DFT results

DFT (PBEsol) run on Ni₄Sc₃Si₄ [Immm] finished: magnetic moment per formula unit = 0.00 μB
vdW-DF2 run on FeMn₃Hf₂ [P6₃/mmc] finished: total magnetic moment = 5.24 μB per formula unit
BEEF-vdW run on MoBr3 [Pmmn] (remark: in its own antiferromagnetic order) finished: total magnetic moment = 0.00 μB/formula unit
DFT (PBE) run on Ir₃Co [Pmmm] (remark: other calculations of this phase find no net moment) finished: net moment per formula unit = 1.26 μB
r2SCAN meta-GGA run on In₁₂Pt₇Sr₂ [P-6] finished: total magnetic moment = 0.00 μB/formula unit
r2SCAN meta-GGA run on Ti₂Zn₃GeN₆ [Cm] finished: total magnetic moment = 0.00 μB per formula unit
v2-sregTM run on SnFe₅ [P-3m1] finished: total spin moment = 11.65 μB/formula unit
r2SCAN+U run on MoSi₂O₉P [Ccc2] (remark: the magnetic order is undecided) finished: magnetic moment = 0.00 μB per formula unit
r2SCAN meta-GGA run on Li₆Si [R-3m] finished: total magnetic moment = 0.00 μB/formula unit
r2SCAN+rVV10 run on Mn₅SbTe₈ [P3m1] finished: net moment per formula unit = 0.00 μB
DFT (PBEsol) run on TiBe₃ [R-3m] finished: total magnetic moment = 0.69 μB per formula unit
DFT (PBEsol) run on Pt₂Co₅Ir [Amm2] (remark: another spin order may be lower) finished: net magnetic moment per f.u. = 10.08 μB
HISS run on In₃Gd₂Ce [P4/mmm] (remark: another spin order may be lower) finished: magnetic moment = 16.58 μB/formula unit
r2SCAN+D4 run on Pt₃Sb₂ [Ibam] finished: magnetic moment = 0.00 μB per formula unit
HSE06 hybrid DFT run on Mn₃Hg₂S₂Te₃ [R3m] (remark: not the ground state) finished: magnetic moment = 14.99 μB/formula unit
r2SCAN meta-GGA run on Sc4C2SbHF [R3m] finished: net magnetic moment = 0.00 μB per formula unit